BaAg2TiSe3S in P1
functional: r2SCAN+rVV10 shifted to the HSE06 gap
theoretical onset above band gap: 0.02 eV
onset of direct absorption at 10 per μm: 2.26 eV
direct absorption at 589 nm: 5.9 per μm
efficiency of an ideal solar cell 0.5 μm thick by direct absorption: 32.1 %

Pb2B2S5 in P41212, no. 92
functional: r2SCAN shifted to the HSE06 gap
theoretical onset above band gap: 0.25 eV
onset of direct absorption at 10 per μm: 3.03 eV
direct absorption at 589 nm: 0.00 per μm
efficiency of an ideal solar cell 0.5 μm thick by direct absorption: 9.3 %

BaSbF6 in C2/m
functional: r2SCAN shifted to the HSE06 gap
theoretical onset above band gap: 0.00 eV
onset of direct absorption at 10 per μm: 1.67 eV
direct absorption at 589 nm: 0.00 per μm

Cu2MgTiS4 in I-42m
functional: r2SCAN shifted to the HSE06 gap
theoretical onset above band gap: 0.09 eV
onset of direct absorption at 10 per μm: 2.47 eV
direct absorption at 589 nm: 1.6 per μm
efficiency of an ideal solar cell 0.5 μm thick by direct absorption: 21.1 %

ZrV4S8 in P63/mmc
functional: r2SCAN shifted to the HSE06 gap
theoretical onset above band gap: 0.01 eV
onset of direct absorption at 10 per μm: 1.13 eV
direct absorption at 589 nm: 37 per μm
efficiency of an ideal solar cell 0.5 μm thick by direct absorption: 31.9 %

Na3CeSb2Te6 in C2/m, no. 12
functional: r2SCAN+rVV10 shifted to the HSE06 gap
theoretical onset above band gap: 0.74 eV
onset of direct absorption at 10 per μm: 2.84 eV
direct absorption at 589 nm: 0.050 per μm
efficiency of an ideal solar cell 0.5 μm thick by direct absorption: 8.1 %

K2WSe4 in Pnma, no. 62
functional: r2SCAN+rVV10 shifted to the HSE06 gap
theoretical onset above band gap: 0.22 eV
onset of direct absorption at 10 per μm: 2.35 eV
direct absorption at 589 nm: 1.8 per μm
efficiency of an ideal solar cell 0.5 μm thick by direct absorption: 19.7 %

Tl2ZnSe4 in I-4, no. 82
functional: r2SCAN+rVV10 shifted to the HSE06 gap
theoretical onset above band gap: 0.04 eV
onset of direct absorption at 10 per μm: 2.08 eV
direct absorption at 589 nm: 10 per μm
efficiency of an ideal solar cell 0.5 μm thick by direct absorption: 29.9 %

InGeSbO6 in P42nm, no. 102
functional: r2SCAN shifted to the HSE06 gap
theoretical onset above band gap: 0.80 eV
onset of direct absorption at 10 per μm: 4.80 eV
direct absorption at 589 nm: 0.00 per μm
efficiency of an ideal solar cell 0.5 μm thick by direct absorption: 1.4 %

PbInBr3 in P21/m
functional: r2SCAN+rVV10 shifted to the HSE06 gap
theoretical onset above band gap: 0.05 eV
onset of direct absorption at 10 per μm: 3.40 eV
direct absorption at 589 nm: 0.00 per μm
efficiency of an ideal solar cell 0.5 μm thick by direct absorption: 7.5 %

AgMn(SeO4)2 in C2/m
functional: r2SCAN shifted to the HSE06 gap
theoretical onset above band gap: 0.04 eV
onset of direct absorption at 10 per μm: 2.38 eV
direct absorption at 589 nm: 1.8 per μm
efficiency of an ideal solar cell 0.5 μm thick by direct absorption: 19.5 %

Rb2CuNiCl6 in I4/mmm, no. 139
functional: r2SCAN+U shifted to the HSE06 gap
theoretical onset above band gap: 0.28 eV
onset of direct absorption at 10 per μm: 2.69 eV
direct absorption at 589 nm: 0.00 per μm
efficiency of an ideal solar cell 0.5 μm thick by direct absorption: 8.9 %

Fe2PaTiO6 in P1, no. 1
functional: r2SCAN+U shifted to the HSE06 gap
theoretical onset above band gap: 0.08 eV
onset of direct absorption at 10 per μm: 3.28 eV
direct absorption at 589 nm: 0.00 per μm
efficiency of an ideal solar cell 0.5 μm thick by direct absorption: 13.6 %

MgThN2 in Pnma, no. 62
functional: r2SCAN shifted to the HSE06 gap
theoretical onset above band gap: 0.93 eV
onset of direct absorption at 10 per μm: 3.11 eV
direct absorption at 589 nm: 1.1 per μm
efficiency of an ideal solar cell 0.5 μm thick by direct absorption: 16.8 %

RbKAuP in P21/m, no. 11
functional: r2SCAN+rVV10 shifted to the HSE06 gap
theoretical onset above band gap: 0.48 eV
onset of direct absorption at 10 per μm: 2.42 eV
direct absorption at 589 nm: 1.2 per μm
efficiency of an ideal solar cell 0.5 μm thick by direct absorption: 20.7 %

MgB2C2 in Pnnm, no. 58
functional: r2SCAN shifted to the HSE06 gap
theoretical onset above band gap: 0.39 eV
onset of direct absorption at 10 per μm: 3.03 eV
direct absorption at 589 nm: 0.00 per μm
efficiency of an ideal solar cell 0.5 μm thick by direct absorption: 8.1 %

K2U2VSe6 in C2/m, no. 12
functional: r2SCAN+rVV10 shifted to the HSE06 gap
theoretical onset above band gap: 0.14 eV
onset of direct absorption at 10 per μm: 1.85 eV
efficiency of an ideal solar cell 0.5 μm thick by direct absorption: 23.8 %

Ba5SiBi2 in Pnma, no. 62
functional: r2SCAN+rVV10 shifted to the HSE06 gap
theoretical onset above band gap: 0.07 eV
onset of direct absorption at 10 per μm: 1.27 eV
direct absorption at 589 nm: 42 per μm
efficiency of an ideal solar cell 0.5 μm thick by direct absorption: 26.9 %

MnCrO4 in Cmcm, no. 63
functional: r2SCAN+U shifted to the HSE06 gap
theoretical onset above band gap: 0.06 eV
onset of direct absorption at 10 per μm: 2.00 eV
direct absorption at 589 nm: 14 per μm
efficiency of an ideal solar cell 0.5 μm thick by direct absorption: 30.1 %

Ce2MnO2Te2 in C2/m
functional: r2SCAN shifted to the HSE06 gap
theoretical onset above band gap: 0.11 eV
onset of direct absorption at 10 per μm: 3.11 eV
direct absorption at 589 nm: 0.90 per μm
efficiency of an ideal solar cell 0.5 μm thick by direct absorption: 18.4 %

Rb2YbCdAs2 in P-4m2, no. 115
functional: r2SCAN+rVV10 shifted to the HSE06 gap
theoretical onset above band gap: 0.04 eV
onset of direct absorption at 10 per μm: 1.47 eV
direct absorption at 589 nm: 14 per μm
efficiency of an ideal solar cell 0.5 μm thick by direct absorption: 27.4 %

Na4LiOsO6 in C2/m, no. 12
functional: r2SCAN shifted to the HSE06 gap
theoretical onset above band gap: 0.09 eV
onset of direct absorption at 10 per μm: 1.64 eV
efficiency of an ideal solar cell 0.5 μm thick by direct absorption: 20.8 %

NaMgAuTe2 in P2/c, no. 13
functional: r2SCAN+rVV10 shifted to the HSE06 gap
theoretical onset above band gap: 0.68 eV
onset of direct absorption at 10 per μm: 3.01 eV
direct absorption at 589 nm: 0.44 per μm
efficiency of an ideal solar cell 0.5 μm thick by direct absorption: 12.7 %

Ba2Zr6BBr17 in I4/m, no. 87
functional: r2SCAN+rVV10 shifted to the HSE06 gap
theoretical onset above band gap: 0.05 eV
onset of direct absorption at 10 per μm: 1.80 eV
direct absorption at 589 nm: 0.00 per μm
efficiency of an ideal solar cell 0.5 μm thick by direct absorption: 17.5 %

KUBS4 in P21/m
functional: r2SCAN shifted to the HSE06 gap
theoretical onset above band gap: 0.16 eV
onset of direct absorption at 10 per μm: 3.31 eV
direct absorption at 589 nm: 0.72 per μm
efficiency of an ideal solar cell 0.5 μm thick by direct absorption: 18.8 %

Am4OBr6 in P63mc, no. 186
functional: r2SCAN+rVV10 shifted to the HSE06 gap
theoretical onset above band gap: 0.55 eV
onset of direct absorption at 10 per μm: 2.60 eV
direct absorption at 589 nm: 0.11 per μm
efficiency of an ideal solar cell 0.5 μm thick by direct absorption: 12.8 %

Na3Mg2NpS6 in C2/m, no. 12
functional: r2SCAN shifted to the HSE06 gap
theoretical onset above band gap: 0.41 eV
onset of direct absorption at 10 per μm: 2.85 eV
direct absorption at 589 nm: 0.00 per μm
efficiency of an ideal solar cell 0.5 μm thick by direct absorption: 11.6 %

RhSnTe in P21/c
functional: r2SCAN shifted to the HSE06 gap
theoretical onset above band gap: 0.32 eV
onset of direct absorption at 10 per μm: 1.08 eV
direct absorption at 589 nm: 44 per μm
efficiency of an ideal solar cell 0.5 μm thick by direct absorption: 12.3 %

LiCuMn2O6 in Cm
functional: r2SCAN+U shifted to the HSE06 gap
theoretical onset above band gap: 0.07 eV
efficiency of an ideal solar cell 0.5 μm thick by direct absorption: 19.3 %

Fe4(PO4)3 in C2/c, no. 15
functional: r2SCAN+U shifted to the HSE06 gap
theoretical onset above band gap: 0.02 eV
onset of direct absorption at 10 per μm: 0.94 eV
direct absorption at 589 nm: 0.052 per μm

La4SeS5 in Immm
functional: r2SCAN+rVV10 shifted to the HSE06 gap
theoretical onset above band gap: 0.81 eV
onset of direct absorption at 10 per μm: 3.66 eV
direct absorption at 589 nm: 0.17 per μm
efficiency of an ideal solar cell 0.5 μm thick by direct absorption: 10.1 %

Ca2ZnAsP in P21/m, no. 11
functional: r2SCAN shifted to the HSE06 gap
theoretical onset above band gap: 0.92 eV
onset of direct absorption at 10 per μm: 2.33 eV
direct absorption at 589 nm: 1.3 per μm
efficiency of an ideal solar cell 0.5 μm thick by direct absorption: 15.1 %